Computed values

## Dy2Mn12P7 (P-6, hexagonal)
r2SCAN meta-GGA results
maximum atomic-sphere spin moment excluding 4f moments: 3.73 Bohr magnetons